crystal	space group	system	method	ρ$_{ph}$(77 K) from Ziman's formula (r2SCAN, with any SOC correction) [micro-ohm cm]
CsTi3Bi5	P6/mmm	spin-orbit: if heavy	the Boltzmann equation for a metal (r2SCAN, scaled by Ziman's formula, with PBEsol's spin-orbit correction)	8.24
RbZn$_2$Sb$_2$	P-3m1	-	the Boltzmann equation for a metal (r2SCAN, scaled by Ziman's formula, with PBEsol's spin-orbit correction)	13.70
HfTiMoC$_3$	R-3m	spin-orbit: if heavy	the Boltzmann equation for a metal (r2SCAN, scaled by Ziman's formula, with PBEsol's spin-orbit correction)	7.12